According to DFT-r2SCAN, YMo₂N₅ (Cmcm) has a unit cell volume of 499.8 Å³ and a number of atoms in the cell of 32.